[HSE06 hybrid DFT] Sc3ZrO (space group #8), neutral zirconium vacancy (V_Zr) (13-fold site), 30-atom cell: density of states within about 0.4 eV of the Fermi level = 0.727 states/eV per atom
[r2SCAN meta-GGA] strontium arsenate (Sr3(AsO4)2) (space group #166) (remark: has imaginary modes): most imaginary phonon frequency = -40 cm-1, highest phonon frequency = 934 cm-1, highest longitudinal phonon frequency at gamma = 934 cm-1
[HSE06 hybrid DFT] NiCoO3 (space group P-1): sizes of the largest moments within atomic spheres (Ni) = 1.65 μB, sizes of the largest moments within atomic spheres (Co) = 0.91 μB
[r2SCAN+rVV10] (001) Sr4BiNTe surface (space group #129): surface energy = 0.36 J/m²
[PET-OMAD-S (machine-learned potential)] GeSi9 (space group Imm2): elastic Debye temperature = 522.1 K
[r2SCAN meta-GGA] YP7 (space group #14): energy above hull = 49 meV/atom, cohesive energy = 3.92 eV/atom, density = 3.30 g/cm³
[r2SCAN+rVV10] Na2TlNpCl6 (space group #146): electron density of states mass = 19 m_e, effective density of conduction states at 300 K = 2.1e+21 per cm³, distance to the next conduction band of its spin = 0.12 eV, distance to the conduction bottom of the other spin = 0.73 eV, hole density of states mass = 23 m_e, effective density of valence states at 300 K = 2.7e+21 per cm³
[an estimate of Ce³⁺'s light (r2SCAN+U ΔSCF and a learned potential's force constants, scaled to measurement)] Li2Ba2SrCaSi2N6 (space group #15): estimated energy of Ce³⁺'s 5d-4f emission = 0.72 eV
[r2SCAN+rVV10] Cs2NaBAs2 (space group #12): energy above hull = 17 meV/atom, cohesive energy = 3.03 eV/atom, density = 3.72 g/cm³
[r2SCAN meta-GGA] KBa4Np3O12 (space group #148), 237Np Mössbauer spectrum: isomer shift against NpAl2 (Np) = -36 mm/s
[r2SCAN meta-GGA] Rh8SnSb2 (space group Immm): resistivity times mean free path along worst axis = 26.6 ×10⁻¹⁶ Ω m²
[r2SCAN+U] KVO3 (space group Pbcm): energy of formation = -2.43 eV per atom [experiment: formation enthalpy -1170 kJ/mol, or -2.425 eV/atom (orthorhombic)]
[r2SCAN+rVV10] Ca4Al2(CO3)(OH)12·5H2O (space group P1) (remark: without LO-TO splitting): top optical phonon = 3835 cm⁻¹
[DFT (PBEsol)] La2InGaC2O2 (space group #156): elastic constant C13 = 89.53 GPa, elastic constant C33 = 171.5 GPa, elastic constant C44 = 62.36 GPa, Poisson's ratio (Hill average) = 0.294, longitudinal speed of sound in a polycrystal = 5.572 km/s, transverse speed of sound in a polycrystal = 3.008 km/s
[r2SCAN meta-GGA] (010) Ba(PF6)F surface (space group #2), half a layer of F termination above F: surface energy = 0.18 J/m²
[r2SCAN + spin-orbit coupling] Ni9Cu2Ga (space group #123): magnetic anisotropy constant = 0.19 MJ/m³, magnetic anisotropy energy = 0.018 meV per magnetic atom, magnetic anisotropy field = 1.2 T, magnetic hardness parameter = 1.25, bound on the energy product = 31 kJ/m³, spin magnetisation = 0.40 T
[r2SCAN+rVV10] Y2MoO6 (100)/Rb3AuO (100) interface: work of separation = 1.40 J/m², shortest distance across = 2.22 Å, interface dipole = 1.91 eV
[r2SCAN meta-GGA] Nb6PtCu (space group #200): colour CIELAB (L*) = 84, colour CIELAB (a*) = 2, colour CIELAB (b*) = -3, colour CIELAB (C*) = 3
[optB86b-vdW] Hf2N2Se (space group #194): volume = 14.8 Å³ per atom
[r2SCAN meta-GGA] Mg2Co3 (space group #12): plasma frequency = 4.84 eV, rms Fermi velocity = 4.38 ×10⁵ m/s, resistivity times mean free path = 12.3 ×10⁻¹⁶ Ω m², lowest plasma frequency = 4.40 eV, highest plasma frequency = 5.38 eV, resistivity times mean free path along best axis = 8.30 ×10⁻¹⁶ Ω m²
[r2SCAN+rVV10] InPuSn2Br8 (space group #10): nearest neighbours (Pu–Br) = 2.87 Å, nearest neighbours (Sn–Br) = 2.88 Å, nearest neighbours (In–Br) = 3.17 Å
[r2SCAN meta-GGA] CoPd6Cu5 (space group #71): electrons per atom (filled shells, Co 3d) = 7.5, band centre from the Fermi level (filled shells, Co 3d) = -2.95 eV, electrons per atom (filled shells, Pd 4d) = 9.5, band centre from the Fermi level (filled shells, Pd 4d) = -2.64 eV, electrons per atom (filled shells, Cu 3d) = 9.8, band centre from the Fermi level (filled shells, Cu 3d) = -2.03 eV
[r2SCAN+rVV10] C9H8BrIOSe (space group #4): hole mass (along b) = 1.6 m_e, hole mass (at 11° from [10−1]) = 14 m_e, hole mass (at 9° from [101]) = 27 m_e
[r2SCAN meta-GGA] MgPd3Ag (space group #15): elastic constant (C11) = 214 GPa, elastic constant (C12) = 106 GPa, elastic constant (C13) = 81.5 GPa, elastic constant (C22) = 206 GPa, elastic constant (C23) = 95.2 GPa, elastic constant (C33) = 223 GPa